r2SCAN meta-GGA gives the 121Sb Mössbauer spectrum of MoSnSb (molybdenum tin antimonide) in Fddd an antimony isomer shift referenced to InSb of 0.24 mm/s, a quadrupole coupling eQV_zz at the Sb site of 8.00 mm/s, an EFG V$_{zz}$ (Sb) of -18.2 ×10²¹ V/m² and a Sb-site field-gradient asymmetry parameter of 0.06.

r²SCAN+rVV10 gives the 121Sb Mössbauer spectrum of SrBiSb (strontium bismuth antimonide) in P2$_1$/m an antimony isomer shift referenced to InSb of -1.15 mm/s, a quadrupole coupling eQV_zz at the Sb site of 19.23 mm/s, an EFG V$_{zz}$ (Sb) of -43.9 ×10²¹ V/m² and a Sb-site field-gradient asymmetry parameter of 0.01.